V2W6Al [C2/m] by DFT (r2SCAN) → volume of the conventional unit cell 274.0 Å³, number of atoms in the cell 18, volume per atom 15.22 Å³